Simulation summary

ThCu2 [P6/mmm, #191] by LDA → unit cell volume 54.06 Å³, number of atoms in the cell 3, volume per atom 18.02 Å³
ordered Hf0.75Zr0.25Se2 [C2/m, #12] by PET-OMat-S+D3(BJ) (machine-learned potential) → unit cell volume 583.1 Å³, number of atoms in the cell 24
NbV2C2 [R-3m] by vdW-DF-cx → unit cell volume (hexagonal axes) 165.9 Å³, number of formula units Z 3
Mg4ScSe5 [I4/mmm, #139] by PET-OMat-S (machine-learned potential) → unit cell volume 419.0 Å³, number of formula units Z 2
Ta3NbNi12 [Immm, #71] by GGA-PBEsol → unit cell volume 380.6 Å³, number of formula units Z 2
Ca16PdAl12 [Cm, #8] by r²SCAN → unit cell volume 1578 Å³, number of formula units Z 2, volume per atom 27.20 Å³
ErMg3 [Fm-3m, #225] by r²SCAN → unit cell volume 382.2 Å³, number of atoms in the cell 16
Li2InGaTe4 [I-4, #82] by LDA → unit cell volume 477.9 Å³, number of formula units Z 2
gamma-CsPbI3 by B3LYP → unit cell volume 1054 Å³, number of atoms in the cell 20, volume per atom 52.69 Å³
PtIrSi [F-43m, #216] by MS-PBEl → unit cell volume 177.5 Å³, number of formula units Z 4
Nb8Rh23Zn [P4/mmm, #123] by r²SCAN → unit cell volume (Z = 1) 462.7 Å³
ordered SrZr0.5Ti0.5O3 [I4/m, #87] by r2SCAN+rVV10 → unit cell volume (20 atoms) 255.9 Å³, volume per atom 12.80 Å³
CoFePt3Ni3 [P-4m2] by GGA-PBE → unit cell volume 104.0 Å³, number of formula units Z 1
CaCu2In [Fm-3m, #225] by r²SCAN → unit cell volume (16 atoms) 292.8 Å³
MgHfRh4Zn2 [P4/mmm, #123] by MACE-MPA-0 (machine-learned potential) → unit cell volume 119.4 Å³, number of formula units Z 1, volume per atom 14.92 Å³
ilmenite LiNbO3 by r²SCAN → unit cell volume (hexagonal axes, Z = 6) 332.2 Å³, volume per atom 11.07 Å³
TiAsI [P3m1, #156] by rev-vdW-DF2 → unit cell volume (Z = 1) 75.68 Å³
Lu2Pt3Pd3 [Pmmm, #47] by TM → unit cell volume (Z = 1) 131.1 Å³, volume per atom 16.38 Å³
CaMg2Cu4 [I4/mmm, #139] by LDA → unit cell volume (14 atoms) 221.5 Å³, volume per atom 15.82 Å³
VPd2 [Immm, #71] by PET-OMAD-S (machine-learned potential) → unit cell volume 83.06 Å³, number of atoms in the cell 6
Sc2MgCu3 [P4/mmm, #123] by r²SCAN → unit cell volume (Z = 1) 98.76 Å³
TaNbO5 [P2/m, #10] by GGA-PBEsol → unit cell volume 238.1 Å³, number of atoms in the cell 14
Mo3Fe8Ir [P3m1, #156] by r²SCAN → unit cell volume (Z = 1) 153.8 Å³
Pt3BiSbSe2 [C2/m, #12] by r²SCAN → unit cell volume (Z = 4) 619.4 Å³